Mo2LaSi2C in P4/mmm by DFT (PBEsol) -> lowest optical phonon at the zone centre (negative if imaginary) 127.9 cm⁻¹, mean linear thermal expansion coefficient at 300 K 7.024 10⁻⁶/K, mean Grüneisen parameter at 300 K 1.678, heat capacity at constant pressure at 300 K 131.04 J/(mol K), entropy at 298.15 K 145.86 J/(mol K)
AlB3As4 in R3m by DFT (PBEsol) -> lowest optical phonon at the zone centre (negative if imaginary) 66.75 cm⁻¹, mean linear thermal expansion coefficient at 300 K 1.507 10⁻⁶/K, mean Grüneisen parameter at 300 K 0.241, heat capacity at constant pressure at 300 K 151.68 J/(mol K), entropy at 298.15 K 168.72 J/(mol K)
Ti2TaBi intermetallic in P4/mmm by r2SCAN meta-GGA -> lowest optical phonon at the zone centre (negative if imaginary) 101.5 cm⁻¹, mean linear thermal expansion coefficient at 300 K 9.866 10⁻⁶/K, thermal expansion coefficient across the c axis at 300 K 8.670 10⁻⁶/K, thermal expansion coefficient along the c axis at 300 K 12.26 10⁻⁶/K, mean Grüneisen parameter at 300 K 1.832, heat capacity at constant pressure at 300 K 97.92 J/(mol K)
silica (SiO2) in Ama2 by r2SCAN meta-GGA -> lowest optical phonon at the zone centre (negative if imaginary) 30.99 cm⁻¹, mean Grüneisen parameter at 300 K 0.757, heat capacity at constant pressure at 300 K 44.73 J/(mol K), entropy at 298.15 K 45.72 J/(mol K); vs observed: SiO2 (phase not stated): standard entropy 41.84 J/(mol K) (298 K); SiO2 (quartz, P3121): Grüneisen parameter 0.71 (298 K), heat capacity 44.7 J/(mol K) (single crystal, 300 K)
LuCN2F in Cmcm by DFT (PBEsol) -> lowest optical phonon at the zone centre (negative if imaginary) 97.92 cm⁻¹, mean electronic relative permittivity 4.341, mean linear thermal expansion coefficient at 300 K 11.31 10⁻⁶/K, mean Grüneisen parameter at 300 K 1.193, heat capacity at constant pressure at 300 K 89.45 J/(mol K), entropy at 298.15 K 94.85 J/(mol K)
InGa2AlAs4 (indium gallium aluminum arsenide) in I-4 by r2SCAN meta-GGA -> lowest optical phonon at the zone centre (negative if imaginary) 77.16 cm⁻¹, mean linear thermal expansion coefficient at 300 K 5.430 10⁻⁶/K, mean Grüneisen parameter at 300 K 0.712, heat capacity at constant pressure at 300 K 184.96 J/(mol K), entropy at 298.15 K 257.12 J/(mol K)
carbon dioxide (CO2) in P43212 by PET-OMAD-S (machine-learned potential) -> lowest optical phonon at the zone centre (negative if imaginary) 166.5 cm⁻¹, mean linear thermal expansion coefficient at 300 K 6.897 10⁻⁶/K, mean Grüneisen parameter at 300 K 1.060, heat capacity at constant pressure at 300 K 35.25 J/(mol K), entropy at 298.15 K 23.439 J/(mol K)
BaCa2Bi2 in P-3m1 by DFT (PBEsol) -> lowest optical phonon at the zone centre (negative if imaginary) 54.65 cm⁻¹, mean linear thermal expansion coefficient at 300 K 13.90 10⁻⁶/K, mean Grüneisen parameter at 300 K 1.159, heat capacity at constant pressure at 300 K 123.50 J/(mol K), entropy at 298.15 K 234.20 J/(mol K)
B19 PtV in Pmma by DFT (PBEsol) -> lowest optical phonon at the zone centre (negative if imaginary) 94.56 cm⁻¹, mean linear thermal expansion coefficient at 300 K 7.968 10⁻⁶/K, mean Grüneisen parameter at 300 K 2.205, heat capacity at constant pressure at 300 K 48.74 J/(mol K), entropy at 298.15 K 63.64 J/(mol K)
SiSn in I212121 by r2SCAN meta-GGA -> lowest optical phonon at the zone centre (negative if imaginary) 65.77 cm⁻¹, mean linear thermal expansion coefficient at 300 K 4.293 10⁻⁶/K, mean Grüneisen parameter at 300 K 0.598, heat capacity at constant pressure at 300 K 44.68 J/(mol K), entropy at 298.15 K 61.40 J/(mol K)
Ti3Pd intermetallic in Pm-3n by DFT (PBEsol) -> lowest optical phonon at the zone centre (negative if imaginary) 137.2 cm⁻¹, mean linear thermal expansion coefficient at 300 K 9.584 10⁻⁶/K, mean Grüneisen parameter at 300 K 1.677, heat capacity at constant pressure at 300 K 98.40 J/(mol K), entropy at 298.15 K 127.32 J/(mol K)
FeB-type CuLa by DFT (PBEsol) -> lowest optical phonon at the zone centre (negative if imaginary) 42.75 cm⁻¹, mean linear thermal expansion coefficient at 300 K 13.96 10⁻⁶/K, mean Grüneisen parameter at 300 K 1.293, heat capacity at constant pressure at 300 K 50.78 J/(mol K), entropy at 298.15 K 92.52 J/(mol K)
MgAgIn intermetallic in F-43m by r2SCAN meta-GGA -> lowest optical phonon at the zone centre (negative if imaginary) 132.4 cm⁻¹, mean linear thermal expansion coefficient at 300 K 17.16 10⁻⁶/K, mean Grüneisen parameter at 300 K 1.703, heat capacity at constant pressure at 300 K 74.91 J/(mol K), entropy at 298.15 K 121.71 J/(mol K)
ScTe in P-6m2 by r2SCAN meta-GGA -> lowest optical phonon at the zone centre (negative if imaginary) 198.5 cm⁻¹, mean linear thermal expansion coefficient at 300 K 13.81 10⁻⁶/K, thermal expansion coefficient across the c axis at 300 K 15.28 10⁻⁶/K, thermal expansion coefficient along the c axis at 300 K 10.86 10⁻⁶/K, mean Grüneisen parameter at 300 K 1.703, heat capacity at constant pressure at 300 K 50.54 J/(mol K)
Sc4YN5 (scandium yttrium nitride) in Immm by r2SCAN meta-GGA -> lowest optical phonon at the zone centre (negative if imaginary) 153.8 cm⁻¹, mean linear thermal expansion coefficient at 300 K 8.181 10⁻⁶/K, mean Grüneisen parameter at 300 K 1.857, heat capacity at constant pressure at 300 K 196.3 J/(mol K), entropy at 298.15 K 169.2 J/(mol K)
Ba2SrAl2As4 (barium strontium aluminum arsenide) in C2/m by PET-OMAD-S (machine-learned potential) -> lowest optical phonon at the zone centre (negative if imaginary) 56.59 cm⁻¹, mean linear thermal expansion coefficient at 300 K 12.31 10⁻⁶/K, mean Grüneisen parameter at 300 K 1.003, heat capacity at constant pressure at 300 K 215.37 J/(mol K), entropy at 298.15 K 342.27 J/(mol K)